Simulation summary

| compound | symmetry | method | energy above the convex hull [meV per atom] | atomization energy per atom [eV per atom] | D_calc [g/cm3] | formation energy per atom including spin-orbit coupling [eV per atom] |
|---|---|---|---|---|---|---|
| tetragonal LaTeF | P4/nmm | r2SCAN | 49 | 5.38 | 6.66 | -3.017 |